{"formula": "a-Zr₆₂B₃₈", "xc": "r2SCAN", "remark": "a learned potential made the glass", "vibrational entropy at 300 K [k_B per atom]": 3.13, "ZPE [meV/atom]": 52.9}
{"formula": "amorphous Zn64Sn29Ga7 oxide", "xc": "r2SCAN+rVV10", "remark": "a learned potential made the glass", "vibrational entropy at 300 K [k_B per atom]": 2.65, "ZPE [meV/atom]": 62.2}